DFT results

DFT-PBE predicts that cubic SnGe in F4̄3m, No. 216 (under biaxial strain of -0.8% in the (001) plane) has a mean density of states in a window of roughly ±0.2 eV centred on E_F of 0.052 states/eV per atom, a strain energy of 0.945 meV/atom and a mean biaxial stress (tension positive) of -0.632 GPa.

DFT-r2SCAN gives AuCuIn in F-43m (on the lattice of AuAgIn) a mean density of states in a window of roughly ±0.2 eV centred on E_F of 0.410 states/eV per atom, an average Fermi velocity of 10.61 10⁵ m/s, an orientationally averaged unscreened plasma frequency of 7.817 eV and a direction-averaged ρλ of 9.255 10⁻¹⁶ Ω m².